According to r2SCANh, Ga15BN16 [Im-3m] has a unit cell volume (Z = 2) of 579.8 Å³.
At the PET-OMAD-S (machine-learned potential) level, CdHg3Se2STe [Cm] shows a unit cell volume of 466.1 Å³, a number of formula units Z of 2 and a volume per atom of 29.13 Å³.
According to r²SCAN, chalcopyrite AlLiTe2 has a unit cell volume of 481.8 Å³ and a number of atoms in the cell of 16.
At the r²SCAN level, Cd3In3P3SeS2 [Cm] shows a unit cell volume (Z = 2) of 626.5 Å³.
At the PBE level, GaSb-I shows a unit cell volume of 240.0 Å³, a number of atoms in the cell of 8 and a volume per atom of 29.99 Å³.
At the GFN1-xTB (tight binding) level, Ga2Al2NP3 [P3m1] shows a unit cell volume of 157.9 Å³ and a number of formula units Z of 1.
At the r²SCAN level, monoclinic Na3Fe2P3O12 [C2/c] shows a unit cell volume of 951.2 Å³ and a number of formula units Z of 4.
At the r²SCAN level, In5AlSbAs5 [Pm] shows a unit cell volume (12 atoms) of 342.9 Å³ and a volume per atom of 28.57 Å³.
According to PBEsol, ZrMgF6 [P4/mmm] has a unit cell volume (Z = 1) of 133.4 Å³.
According to HSE06, Hf7Ca2O16 [R-3] has a unit cell volume (hexagonal axes, 75 atoms) of 915.0 Å³ and a volume per atom of 12.20 Å³.
At the r2SCAN+rVV10 level, MnGe3Se4 [R3m] shows a unit cell volume (hexagonal axes) of 520.1 Å³ and a number of formula units Z of 3.
At the rSCAN level, B2 TiRu [Pm-3m] shows a unit cell volume (Z = 1) of 28.81 Å³.
According to LDA, In2NP [P-4m2] has a unit cell volume (4 atoms) of 77.44 Å³.
According to PBE, NiCuWTi [F-43m] has a unit cell volume (Z = 4) of 222.3 Å³.
According to r²SCAN, Nd4CuTe5O15Cl3 [C2] has a unit cell volume of 1912 Å³ and a number of formula units Z of 4.
At the r2SCAN+rVV10 level, PbKBr3 [R-3] shows a unit cell volume (hexagonal axes) of 1135 Å³, a number of atoms in the cell of 30 and a volume per atom of 37.83 Å³.
According to PET-OMAD-S (machine-learned potential), CoZr3 [Cmcm] has a unit cell volume (Z = 4) of 304.8 Å³.
At the SevenNet-0 (machine-learned potential) level, cubic TiPbO3 [Pm-3m] shows a unit cell volume (5 atoms) of 62.66 Å³.
At the GFN1-xTB (tight binding) level, Al6GaP7 [R3m] shows a unit cell volume (hexagonal axes, Z = 3) of 906.5 Å³.
At the r²SCAN level, NiAs-type BaO [P63/mmc] shows a unit cell volume of 82.17 Å³ and a number of atoms in the cell of 4.
According to rVV10, Ge2V2Te5 [P-3m1] has a unit cell volume of 244.7 Å³ and a number of atoms in the cell of 9.
At the r²SCAN level, PaYAs2 [P63/mmc] shows a unit cell volume of 195.1 Å³, a number of formula units Z of 2 and a volume per atom of 24.39 Å³.
At the SevenNet-l3i5 (machine-learned potential) level, CdZnSnO4 [Imma] shows a unit cell volume of 372.1 Å³, a number of formula units Z of 4 and a volume per atom of 13.29 Å³.
At the rev-vdW-DF2 level, AuAgF4 [I4/mcm] shows a unit cell volume of 360.5 Å³ and a number of atoms in the cell of 24.
According to PBE+D3(BJ), SnCl4 [P2/c] has a unit cell volume of 272.1 Å³ and a number of atoms in the cell of 10.
According to HSE06, NaGeBiTe3 [P3m1] has a unit cell volume of 185.2 Å³, a number of atoms in the cell of 6 and a volume per atom of 30.87 Å³.
According to PBE+U, MnZnK2F7 [Imma] has a unit cell volume (Z = 4) of 670.6 Å³.
At the r²SCAN level, ZnRhNiMn [F-43m] shows a unit cell volume of 205.0 Å³ and a number of atoms in the cell of 16.
According to r²SCAN, Ni2SrGeP [I4mm] has a unit cell volume (10 atoms) of 169.3 Å³.
At the MACE-MPA-0 (machine-learned potential) level, Bi2GdO4Br [P4/mmm] shows a unit cell volume of 144.8 Å³ and a number of atoms in the cell of 8.
According to r2SCAN+rVV10, K4SI2 [I4/mmm] has a unit cell volume (14 atoms) of 611.0 Å³ and a volume per atom of 43.64 Å³.
At the r2SCAN+rVV10 level, Rb3As9P2 [Pbcn] shows a unit cell volume (Z = 4) of 1785 Å³.